Compound  Symmetry  Functional  Remark  m$_e$* [m₀]
CdPdF$_4$  No. 140  r2SCAN meta-GGA  -  2.80
AlSi3C3N  R3m  HSE06 with spin-orbit coupling where it matters, over all directions  -  0.31
NaLaTi2O6  R3  HSE06 hybrid DFT  doubtful  0.82
SrTe$_3$O$_8$  No. 84  r2SCAN meta-GGA  -  0.66
CsCr(CO$_3$)$_2$  No. 148  r²SCAN+U  -  3.90
In2ZrI4Cl2  C2/m  r²SCAN+rVV10  -  0.99
EuAsO$_2$Br  No. 11  r2SCAN meta-GGA  -  0.94
Nd$_2$Cu$_2$O$_5$  No. 55  r2SCAN meta-GGA  -  1.50
orthorhombic thulium cobaltite  -  r²SCAN+U  -  1.50
AtFeO6Ra  P312, trigonal  r²SCAN+U  -  0.74
C$_8$H$_4$F$_3$NO$_3$  No. 62  r²SCAN+rVV10  -  4.30
magnesium silicon arsenide (MgSiAs$_2$)  No. 33  r2SCAN meta-GGA  -  0.40
C$_5$H$_{13}$NO$_7$  No. 4  r²SCAN+rVV10  -  5.50
C$_{17}$H$_{23}$Cl$_2$N$_3$O$_2$Zn  No. 1  r²SCAN+rVV10  -  6.50
alpha-caesium lead chloride  -  r²SCAN+rVV10  -  0.33
PbGe$_2$Br$_6$  No. 12  DFT-LDA  doubtful: it relaxed to a cell whose proportions differ from the given one's by over 8%  0.45